Calculated properties

When Cu2Sr5O8 in I4/mmm is calculated with strained cells' stresses (r2SCAN+U), the longitudinal elastic stiffness given to AMSET is 170 GPa.